TaNb5C6 (P-6m2, No. 187) was studied in DFT-PBEsol, where its unit cell volume equals 136.0 Å³ and its number of formula units Z equals 1.